Calculated properties

Compound  Symmetry  Functional  Remark  Result
YCuZn11  C2/m  DFT-r2SCAN  -  second-order elastic constant C44 84.7 GPa; second-order elastic constant C55 60.2 GPa; second-order elastic constant C66 55.5 GPa; second-order elastic constant C15 1.7 GPa; second-order elastic constant C25 0.0 GPa; second-order elastic constant C35 -2.1 GPa
Bi4(P2Se6)3  No. 2  r2SCAN+rVV10  -  second-order elastic constant C45 -1.3 GPa; second-order elastic constant C46 -0.3 GPa; second-order elastic constant C56 1.8 GPa
SrYAl3O7  No. 35  DFT-r2SCAN  -  second-order elastic constant C44 34.7 GPa; second-order elastic constant C55 54.8 GPa; second-order elastic constant C66 61.9 GPa
Sr2Au3ZnGe4  No. 115  DFT-r2SCAN  -  second-order elastic constant C11 112 GPa; second-order elastic constant C12 46.0 GPa; second-order elastic constant C13 67.4 GPa; second-order elastic constant C33 124 GPa; second-order elastic constant C44 21.2 GPa; second-order elastic constant C66 26.8 GPa
Tl(H2S)(SH)  No. 2  r2SCAN+rVV10  -  second-order elastic constant C11 18.8 GPa; second-order elastic constant C12 6.3 GPa; second-order elastic constant C13 12.4 GPa; second-order elastic constant C22 13.7 GPa; second-order elastic constant C23 6.4 GPa; second-order elastic constant C33 17.4 GPa
Ba3Al2  Cmmm  DFT-r2SCAN  -  second-order elastic constant C11 49.2 GPa; second-order elastic constant C12 8.2 GPa; second-order elastic constant C13 7.0 GPa; second-order elastic constant C22 24.3 GPa; second-order elastic constant C23 14.4 GPa; second-order elastic constant C33 33.0 GPa
Rb3Zr2P5S18  No. 9  r2SCAN+rVV10  -  second-order elastic constant C44 5.0 GPa; second-order elastic constant C55 5.6 GPa; second-order elastic constant C66 12.9 GPa; second-order elastic constant C15 0.6 GPa; second-order elastic constant C25 0.0 GPa; second-order elastic constant C35 -1.0 GPa
HfTiSnC  No. 186  DFT-r2SCAN  -  second-order elastic constant C11 267 GPa; second-order elastic constant C12 78.8 GPa; second-order elastic constant C13 83.8 GPa; second-order elastic constant C33 275 GPa; second-order elastic constant C44 99.9 GPa
LaMnIrSi2  No. 119  DFT-r2SCAN  -  second-order elastic constant C11 233 GPa; second-order elastic constant C12 79.3 GPa; second-order elastic constant C13 84.0 GPa; second-order elastic constant C33 200 GPa; second-order elastic constant C44 101 GPa; second-order elastic constant C66 84.7 GPa
Zr4Cu3Au  No. 25  DFT-r2SCAN  elastically unstable  second-order elastic constant C11 153 GPa; second-order elastic constant C12 97.5 GPa; second-order elastic constant C13 106 GPa; second-order elastic constant C22 189 GPa; second-order elastic constant C23 115 GPa; second-order elastic constant C33 194 GPa
Pd5Bi2Sb2  No. 12  DFT-r2SCAN  -  second-order elastic constant C11 83.0 GPa; second-order elastic constant C12 76.2 GPa; second-order elastic constant C13 75.9 GPa; second-order elastic constant C22 105 GPa; second-order elastic constant C23 76.5 GPa; second-order elastic constant C33 122 GPa
Zr2Ir3In2  No. 166  DFT-r2SCAN  -  second-order elastic constant C11 256 GPa; second-order elastic constant C12 125 GPa; second-order elastic constant C13 116 GPa; second-order elastic constant C33 239 GPa; second-order elastic constant C44 46.9 GPa; second-order elastic constant C14 16.4 GPa
Sc3O3(PO4)  No. 160  DFT-r2SCAN  -  second-order elastic constant C11 144 GPa; second-order elastic constant C12 97.6 GPa; second-order elastic constant C13 121 GPa; second-order elastic constant C33 229 GPa; second-order elastic constant C44 61.2 GPa; second-order elastic constant C14 -4.8 GPa
LaP5 (lanthanum pentaphosphide)  No. 11  DFT-r2SCAN  -  second-order elastic constant C44 26.1 GPa; second-order elastic constant C55 25.8 GPa; second-order elastic constant C66 34.0 GPa; second-order elastic constant C15 -31.9 GPa; second-order elastic constant C25 -9.7 GPa; second-order elastic constant C35 -16.6 GPa
Sr4Pd2Al3  C2/m  DFT-r2SCAN  -  second-order elastic constant C44 20.5 GPa; second-order elastic constant C55 18.7 GPa; second-order elastic constant C66 25.4 GPa; second-order elastic constant C15 -2.5 GPa; second-order elastic constant C25 -4.1 GPa; second-order elastic constant C35 7.0 GPa
GaBi3  No. 221  r2SCAN+rVV10  -  second-order elastic constant C11 57.2 GPa; second-order elastic constant C12 51.4 GPa; second-order elastic constant C44 19.4 GPa
Mg2AuZn  No. 11  DFT-r2SCAN  -  second-order elastic constant C44 35.9 GPa; second-order elastic constant C55 21.2 GPa; second-order elastic constant C66 45.4 GPa; second-order elastic constant C15 15.4 GPa; second-order elastic constant C25 5.5 GPa; second-order elastic constant C35 5.3 GPa
CaTiTeO6  No. 149  DFT-r2SCAN  -  second-order elastic constant C11 254 GPa; second-order elastic constant C12 123 GPa; second-order elastic constant C13 58.0 GPa; second-order elastic constant C33 119 GPa; second-order elastic constant C44 45.9 GPa; second-order elastic constant C15 -15.0 GPa
LaRuCuGa2  No. 129  DFT-r2SCAN  -  second-order elastic constant C11 139 GPa; second-order elastic constant C12 58.5 GPa; second-order elastic constant C13 78.2 GPa; second-order elastic constant C33 133 GPa; second-order elastic constant C44 29.5 GPa; second-order elastic constant C66 44.4 GPa
HfCr5P3  P21/m  DFT-r2SCAN  -  second-order elastic constant C44 100 GPa; second-order elastic constant C55 94.8 GPa; second-order elastic constant C66 84.9 GPa; second-order elastic constant C15 1.6 GPa; second-order elastic constant C25 1.1 GPa; second-order elastic constant C35 -1.4 GPa
CoMn2V3(PO4)6  No. 1  r2SCAN+U  -  second-order elastic constant C44 58.8 GPa; second-order elastic constant C55 53.7 GPa; second-order elastic constant C66 56.6 GPa; second-order elastic constant C14 7.9 GPa; second-order elastic constant C15 2.6 GPa; second-order elastic constant C16 2.1 GPa
BaLa4Se5  No. 12  r2SCAN+rVV10  -  second-order elastic constant C11 97.2 GPa; second-order elastic constant C12 63.4 GPa; second-order elastic constant C13 42.4 GPa; second-order elastic constant C22 111 GPa; second-order elastic constant C23 27.4 GPa; second-order elastic constant C33 129 GPa
C40H26Br2  C2  r2SCAN+rVV10  -  second-order elastic constant C11 23.7 GPa; second-order elastic constant C12 7.4 GPa; second-order elastic constant C13 7.2 GPa; second-order elastic constant C22 12.6 GPa; second-order elastic constant C23 7.9 GPa; second-order elastic constant C33 18.7 GPa
Sc8Fe2Au  No. 12  DFT-r2SCAN  elastically unstable  second-order elastic constant C46 19.9 GPa
PtScF6  P-1  DFT-r2SCAN  -  second-order elastic constant C24 -17.1 GPa; second-order elastic constant C25 7.5 GPa; second-order elastic constant C26 -4.6 GPa; second-order elastic constant C34 6.2 GPa; second-order elastic constant C35 -5.3 GPa; second-order elastic constant C36 -5.5 GPa
Sr3LaCu4O8  No. 26  DFT-r2SCAN  -  second-order elastic constant C44 60.6 GPa; second-order elastic constant C55 43.9 GPa; second-order elastic constant C66 45.6 GPa
Au2GaAl3  P-4m2  DFT-r2SCAN  -  second-order elastic constant C11 172 GPa; second-order elastic constant C12 73.1 GPa; second-order elastic constant C13 98.1 GPa; second-order elastic constant C33 151 GPa; second-order elastic constant C44 48.1 GPa; second-order elastic constant C66 25.1 GPa
MgMnP2O7  No. 14  r2SCAN+U  -  second-order elastic constant C11 224 GPa; second-order elastic constant C12 92.8 GPa; second-order elastic constant C13 73.8 GPa; second-order elastic constant C22 203 GPa; second-order elastic constant C23 76.5 GPa; second-order elastic constant C33 164 GPa
BaCa2Ag4  No. 71  DFT-r2SCAN  -  second-order elastic constant C11 43.5 GPa; second-order elastic constant C12 29.4 GPa; second-order elastic constant C13 26.1 GPa; second-order elastic constant C22 61.5 GPa; second-order elastic constant C23 35.1 GPa; second-order elastic constant C33 65.1 GPa
Ca2PtZn5  No. 63  DFT-r2SCAN  -  second-order elastic constant C11 110 GPa; second-order elastic constant C12 41.0 GPa; second-order elastic constant C13 42.4 GPa; second-order elastic constant C22 101 GPa; second-order elastic constant C23 57.6 GPa; second-order elastic constant C33 112 GPa
BaLaF5  No. 123  DFT-r2SCAN  -  second-order elastic constant C11 164 GPa; second-order elastic constant C12 44.1 GPa; second-order elastic constant C13 65.4 GPa; second-order elastic constant C33 98.3 GPa; second-order elastic constant C44 48.6 GPa; second-order elastic constant C66 27.1 GPa
Fe3Te4  No. 148  DFT-r2SCAN  -  second-order elastic constant C15 -0.2 GPa